{"formula": "Na2UO4", "sg": "Pbam", "xc": "r²SCAN shifted to the HSE06 gap + spin-orbit coupling", "index of refraction along a at a wavelength of 589 nm": 1.80, "n (E ∥ b, λ = 589 nm)": 1.93, "nc(589 nm)": 2.03}
{"formula": "trigonal CsTl₂Bi₂Cl₉", "sg": "P-3m1", "xc": "r²SCAN+rVV10 shifted to the HSE06 gap", "refractive index perpendicular to the c axis at 589 nm": 2.10, "nc(589 nm)": 2.14}
{"formula": "monoclinic C₁₁H₁₃NO", "sg": "P2₁", "xc": "r²SCAN+rVV10 shifted to the HSE06 gap", "index of refraction along a at a wavelength of 589 nm": 1.68, "n (E ∥ b, λ = 589 nm)": 1.78, "refractive index at 589 nm normal to the ab plane": 2.03}
{"formula": "trigonal NaLuTe₂", "sg": "P-3m1", "xc": "r²SCAN shifted to the HSE06 gap + spin-orbit coupling", "refractive index perpendicular to the c axis at 589 nm": 3.03, "nc(589 nm)": 2.71}
{"formula": "rhombohedral Mg₉Si₅", "sg": "R32", "xc": "r²SCAN shifted to the HSE06 gap", "refractive index perpendicular to the c axis at 589 nm": 5.65, "nc(589 nm)": 6.40}
{"formula": "monoclinic Rb₃Cr₂NpSe₆", "sg": "C2/m", "xc": "r²SCAN+rVV10 shifted to the HSE06 gap", "index of refraction along a at a wavelength of 589 nm": 1.95, "n (E ∥ b, λ = 589 nm)": 2.00, "refractive index at 589 nm normal to the ab plane": 2.52}
{"formula": "monoclinic LiSbSeS", "sg": "Cc", "xc": "r²SCAN shifted to the HSE06 gap", "n (E ∥ b, λ = 589 nm)": 1.98, "nc(589 nm)": 3.38, "refractive index n at 589 nm for polarisation normal to (100)": 3.24}
{"formula": "La6UO12", "sg": "R-3", "xc": "r²SCAN shifted to the HSE06 gap", "refractive index perpendicular to the c axis at 589 nm": 2.04, "nc(589 nm)": 2.00}
{"formula": "Ca2Zn(BO3)2", "sg": "C2/m", "xc": "r²SCAN shifted to the HSE06 gap", "589 nm refractive index for polarization 6° off the c-axis": 1.74, "n (E ∥ b, λ = 589 nm)": 1.78, "refractive index nearly perpendicular to (100) at a wavelength of 589 nm": 1.80}
{"formula": "monoclinic RbCaMnCl₆", "sg": "C2", "xc": "r²SCAN+U+rVV10 shifted to the HSE06 gap", "principal refractive index at 589 nm (37° from a)": 1.55, "589 nm refractive index for polarization 40° off the c-axis": 1.79, "n (E ∥ b, λ = 589 nm)": 1.83}
{"formula": "RbPb2CeBr8", "sg": "P2/m", "xc": "r²SCAN+U shifted to the HSE06 gap", "589 nm refractive index for polarization 38° off the c-axis": 1.83, "principal refractive index at 589 nm (39° from a)": 1.88, "n (E ∥ b, λ = 589 nm)": 1.89}
{"formula": "monoclinic RbPuGeTe₃", "sg": "P2₁/m", "xc": "r²SCAN+rVV10 shifted to the HSE06 gap", "589 nm refractive index for polarization 17° off the c-axis": 2.78, "principal refractive index at 589 nm (38° from a)": 3.13, "n (E ∥ b, λ = 589 nm)": 3.45}
{"formula": "orthorhombic SrCrU₂N₅", "sg": "Immm", "xc": "r²SCAN shifted to the HSE06 gap", "index of refraction along a at a wavelength of 589 nm": 4.38, "n (E ∥ b, λ = 589 nm)": 3.56, "nc(589 nm)": 3.60}
{"formula": "NaCaHCl2", "sg": "P4/nmm", "xc": "r²SCAN shifted to the HSE06 gap", "refractive index perpendicular to the c axis at 589 nm": 1.76, "nc(589 nm)": 1.75}
{"formula": "trigonal MgRuF₆", "sg": "P-31c", "xc": "r²SCAN shifted to the HSE06 gap", "refractive index perpendicular to the c axis at 589 nm": 1.65, "nc(589 nm)": 1.66}
{"formula": "monoclinic Rb₂Ce₂VSe₆", "sg": "C2/m", "xc": "r²SCAN+rVV10 shifted to the HSE06 gap", "589 nm refractive index for polarization 4° off the c-axis": 2.64, "refractive index nearly perpendicular to (100) at a wavelength of 589 nm": 2.88, "n (E ∥ b, λ = 589 nm)": 3.03}
{"formula": "triclinic PtSi₃P₂", "sg": "P1", "xc": "r²SCAN shifted to the HSE06 gap", "principal refractive index at 589 nm (48° from a)": 4.62, "refractive index at 589 nm for light polarized at 26° to b": 5.10, "589 nm refractive index for polarization 26° off the c-axis": 5.43}
{"formula": "perovskite manganese metastannate", "sg": "Pnma", "xc": "r²SCAN+U shifted to the HSE06 gap", "index of refraction along a at a wavelength of 589 nm": 2.06, "n (E ∥ b, λ = 589 nm)": 2.06, "nc(589 nm)": 2.07}
{"formula": "YCuW2O8", "sg": "P2/c", "xc": "r²SCAN shifted to the HSE06 gap", "n (E ∥ b, λ = 589 nm)": 2.42, "principal refractive index at 589 nm (36° from a)": 2.71, "589 nm refractive index for polarization 13° off the c-axis": 2.96}
{"formula": "monoclinic C₁₃H₁₁N₃O₃", "sg": "Pc", "xc": "r²SCAN+rVV10 shifted to the HSE06 gap", "589 nm refractive index for polarization 30° off the c-axis": 1.83, "n (E ∥ b, λ = 589 nm)": 2.88, "principal refractive index at 589 nm (30° from a)": 4.45}
{"formula": "trigonal NaTl₃Be₂Cl₈", "sg": "P-3m1", "xc": "r²SCAN+rVV10 shifted to the HSE06 gap", "refractive index perpendicular to the c axis at 589 nm": 1.91, "nc(589 nm)": 1.95}
{"formula": "triclinic C₁₁H₁₄ClNO₃S", "sg": "P-1", "xc": "r²SCAN+rVV10 shifted to the HSE06 gap", "589 nm refractive index for polarization 50° off the c-axis": 1.60, "principal refractive index at 589 nm (31° from a)": 1.75, "refractive index at 589 nm for light polarized at 26° to b": 1.82}
{"formula": "trigonal KAgTeBr₆", "sg": "P312", "xc": "r²SCAN+rVV10 shifted to the HSE06 gap", "refractive index perpendicular to the c axis at 589 nm": 2.34, "nc(589 nm)": 2.24}
{"formula": "Cs3LaNp2Se6", "sg": "C2/m", "xc": "r²SCAN+rVV10 shifted to the HSE06 gap", "refractive index at 589 nm normal to the ab plane": 2.30, "index of refraction along a at a wavelength of 589 nm": 2.81, "n (E ∥ b, λ = 589 nm)": 2.81}